{"compound": "Ag2Sn2Te3", "space_group": "P21/c", "method": "r²SCAN+rVV10, with independent particles", "extinction coefficient κ of the film at a wavelength of 248 nm": 2.06, "n_film(248 nm)": 1.47}